formula  space group  functional  conventional cell volume (Z = 1) [Å³]
RuPd3  Pm-3m, #221  PET-OMat-S (machine-learned potential)  59.49